Simulation summary

According to r²SCAN, Ti₄N (Cmmm, #65) has a unit cell volume of 145.8 Å³ and a number of atoms in the cell of 10.
According to MACE-MPA-0 (machine-learned potential), BaCaZr₂O₆ (P4/mmm, #123) has a unit-cell volume of 149.0 Å³ and a number of formula units Z of 1.